Simulation summary

## orthorhombic AuTe2I (Pmma)
GGA-PBE results
unit cell volume: 258.4 Å³
number of atoms in the cell: 8

## K2TaNbO6 (P4mm)
GGA-PBEsol results
unit cell volume: 127.2 Å³
number of atoms in the cell: 10

## tetragonal Mg3BeO4 (I-42m)
GGA-PBEsol results
unit cell volume: 167.7 Å³
number of atoms in the cell: 16

## trigonal ThCa2I6 (P3m1)
r2SCAN+rVV10 results
unit cell volume: 347.9 Å³
number of formula units Z: 1